Calculated properties

According to M06-SX, Cd2HgSSe3Zn (space group Pmm2) (+2.4% biaxial strain parallel to (001)) has a calculated minimum direct band gap of 1.314 eV.